Compound; Space group; Theory; Result
YScTi2Fe6Al2; Pm; r²SCAN; "ρ 5.62 g/cm³; formation energy with respect to competing phases 113 meV per atom; atomization energy per atom 4.59 eV/atom; electronic DOS g(E_F) 0.51 per eV per atom"
GaB26As27; C2; r²SCAN; "ρ 5.22 g/cm³; atomization energy per atom 4.56 eV/atom"
CrZrO₄; I4₁md, no. 109; r²SCAN; "ρ 5.15 g/cm³; formation energy with respect to competing phases 153 meV per atom; atomization energy per atom 6.23 eV/atom"
CaScC; R3m, no. 160; r²SCAN; "ρ 2.41 g/cm³; formation energy with respect to competing phases 209 meV per atom; atomization energy per atom 4.78 eV/atom; electronic DOS g(E_F) 0.38 per eV per atom"